Calculated properties

| formula | space group | case | method | remark | result |
|---|---|---|---|---|---|
| lanthanum gallium telluride (LaGaTe2) | P21/m | Br substituting for Te, on the 2e position, fractional coordinates 0.7, 0.25, 0.42 | DD-RSH-CAM | - | ε(+1/0) − E_v 1.37 eV; E_c − ε(+1/0) 0.00 eV |
| lithium technetium fluoride (LiTcF6) | Fm-3m | - | r2SCAN | - | theoretical band gap E_g 0.08 eV |
| K3Hg4 | Immm | - | r2SCAN | - | nearest-neighbour spacing d(Hg–Hg) 2.95 angstrom; nearest-neighbour bond length d(K–Hg) 3.53 angstrom |
| In2BP3 | I-4m2 | - | HSE06 | doubtful: it includes the strain energy of another functional's geometry | formation energy 0.00 eV atom⁻¹ |
| hafnium zirconium oxide (HfZrO4) | P21 | Al substituting for Hf | HSE06 | - | ε(+1/−1) − E_v 1.32 eV; E_c − ε(+1/−1) 4.41 eV |
| CsCl-type CuTi | - | - | r2SCAN | - | average Bader volume per Ti atom 11.2 Å³; average Bader volume per Cu atom 17.6 Å³ |
| C14H12N4PbS2 | Pc | - | r²SCAN+rVV10 | - | electron effective mass m_e* along the c direction 2.1 mₑ; effective mass of electrons along the crystallographic b axis 9.6 mₑ; m_e* (⊥ bc) 32 mₑ |
| magnesium cadmium zinc telluride (Mg2CdZn2Te5) | I-4m2 | - | r²SCAN+rVV10 | - | mean vibrational wavenumber of the Mg sublattice 233 1/cm; mean vibrational wavenumber of the Cd sublattice 99 1/cm; mean vibrational wavenumber of the Zn sublattice 131 1/cm; mean vibrational wavenumber of the Te sublattice 105 1/cm |
| yttrium iron iridium oxide (YFeIrO6) | P-31c | - | r²SCAN+U | - | magnetisation μ_0M 0.22 T |
| francium potassium titanium chloride (FrKTiCl6) | F-43m | - | EV93 | - | average ε_∞ 3.006; long-wavelength refractive index n_∞ averaged over polarisation directions 1.734; signed birefringence (n_ε − n_ω) 0.000 |
| paranatrolite (Na2Al2Si3O10·3H2O) | - | - | r2SCAN | - | energy offset between the first and second valence bands 0.00 eV |
| BaSrAuZn intermetallic | F-43m | - | r2SCAN | - | 400–700 nm absorption cross section per volume of a sphere in water in the small-particle limit 44 μm²/μm³; 700–1350 nm absorption cross section per volume of a sphere in water in the small-particle limit 8.5 μm²/μm³ |